Calculated properties

Calculations on La2Au2Ga (P4/mbm) with r2SCAN meta-GGA yield a states at the Fermi level of 0.65 per eV per atom.
Calculations on W2Mn2Fe2GaAl (P-4m2) with r2SCAN meta-GGA yield a states at the Fermi level of 0.29 per eV per atom.
Calculations on YSc2In (P4/mmm) with r2SCAN meta-GGA yield a states at the Fermi level of 0.81 per eV per atom.
With r2SCAN meta-GGA, we obtain for CaMgIn2 (Pnma) a states at the Fermi level of 0.37 per eV per atom.